zinc blende boron phosphide (space group No. 216), -0.5% axial strain in the [111] direction by LDA -> E(ε) − E(0) 0.381 meV/atom, σ_uniaxial (tensile > 0) -2.165 GPa
rock salt lead selenide (space group No. 225), -2% axial strain in the [001] direction by PBEsol -> E(ε) − E(0) 5.349 meV/atom, σ_uniaxial (tensile > 0) -3.101 GPa
cubic BaF2 (space group Fm-3m), -3% biaxial strain in the (111) plane, other dimensions held by RPBE -> E(ε) − E(0) 14.94 meV/atom, ⟨σ∥⟩ (tension positive) -4.144 GPa
GaBNP (space group No. 156), +3.6% biaxial (0001) strain at constant perpendicular cell length by MACE-MPA-0+D3(BJ) (machine-learned potential) -> E(ε) − E(0) 24.69 meV/atom, ⟨σ∥⟩ (tension positive) 8.767 GPa
Zn2ScAl3O8 (space group No. 166), +1.6% biaxial (0001) strain at constant perpendicular cell length by rigid-ion Morse (force field) -> E(ε) − E(0) 7.342 meV/atom, ⟨σ∥⟩ (tension positive) 7.093 GPa
KTaO3 (space group Pm-3m), +2% biaxial strain in the (001) plane by PW91 -> E(ε) − E(0) 13.85 meV/atom, ⟨σ∥⟩ (tension positive) 8.344 GPa
Sn2GeSiO8 (space group No. 65), +2.4% strain along the [001] axis, no transverse cell relaxation by rigid-ion Morse (force field) -> E(ε) − E(0) 8.115 meV/atom, σ_uniaxial (tensile > 0) 10.19 GPa
NaZnAs (space group No. 129), -0.75% isotropic strain within the (001) plane by PBEsol -> E(ε) − E(0) 0.922 meV/atom, ⟨σ∥⟩ (tension positive) -0.800 GPa
B32 lithium aluminide, -2% axial strain in the [110] direction by PET-OMat-S (machine-learned potential) -> E(ε) − E(0) 1.620 meV/atom, σ_uniaxial (tensile > 0) -1.632 GPa
ordered Si0.5Ge0.25Sn0.25 (space group No. 25), +2.25% isotropic strain within the (001) plane by GFN1-xTB (tight binding) -> E(ε) − E(0) 6.519 meV/atom, ⟨σ∥⟩ (tension positive) 1.894 GPa
zinc-blende SiGe (space group F-43m), +0.5% biaxial strain in the (001) plane by PET-OMat-S (machine-learned potential) -> E(ε) − E(0) 0.364 meV/atom, ⟨σ∥⟩ (tension positive) 0.604 GPa
GaSb (gallium antimonide), -2.4% isotropic strain within the (001) plane by r2SCAN -> E(ε) − E(0) 9.744 meV/atom, ⟨σ∥⟩ (tension positive) -2.366 GPa